WMoN2 (P-6m2)
functional: r2SCAN
unit cell volume: 161.8 Å³
number of formula units Z: 4

BaTiP2 (R-3m)
functional: r2SCAN
unit cell volume (hexagonal axes, 12 atoms): 273.4 Å³
volume per atom: 22.78 Å³

GeSeS (P4/mbm)
functional: SevenNet-l3i5 (machine-learned potential)
unit cell volume: 263.4 Å³
number of formula units Z: 4
volume per atom: 21.95 Å³

Fe3NiAsP (Pmn21)
functional: MACE-MPA-0 (machine-learned potential)
unit cell volume: 141.2 Å³
number of formula units Z: 2